Calculated properties

SrYAgS3 in Cmcm by DFT (PBEsol) => volume of the conventional unit cell 530.1 Å³, number of formula units Z 4
Er3Ru4Si12 in Cmce by r2SCAN meta-GGA => volume of the unit cell 1199 Å³, number of atoms in the cell 76